Calculated properties

[PET-MAD-S 1.6 (machine-learned potential)] MgS (No. 216): volume of the conventional unit cell (Z = 4) = 181.6 Å³, volume per atom = 22.70 Å³
[SevenNet-0 (machine-learned potential)] Nb₂Mo₃ (No. 12): unit cell volume = 168.3 Å³, number of atoms in the cell = 10, volume per atom = 16.83 Å³
[optB88-vdW] Ga5InP4Sb2 (P3m1): cell volume V = 301.8 Å³, number of formula units Z = 1
[DFT-PBEsol] ZrO (No. 12): cell volume V (20 atoms) = 264.2 Å³
[SevenNet-l3i5 (machine-learned potential)] TaTi (No. 129): cell volume = 70.85 Å³, number of formula units Z = 2
[r2SCAN+rVV10] MoW₃ (No. 10): unit-cell volume = 62.66 Å³, number of formula units Z = 1, volume per atom = 15.66 Å³
[DFT-PBEsol] cubic BaSnO3 (Pm-3m): cell volume V = 70.11 Å³, number of atoms in the cell = 5
[r2SCAN+rVV10] BiIn₃Se₂ (No. 139): volume of the conventional unit cell (12 atoms) = 321.1 Å³
[LAK] HfN (No. 194): unit cell volume = 47.11 Å³, number of atoms in the cell = 4
[DFT-r2SCAN] RbMnO₂ (No. 62): unit cell volume (Z = 4) = 280.3 Å³
[DFT-PBEsol] TaSi4C5 (Imm2): unit-cell volume (Z = 2) = 220.6 Å³
[DFT-HSE06] Nb₄C₂SnS (No. 187): cell volume (Z = 1) = 116.8 Å³, volume per atom = 14.61 Å³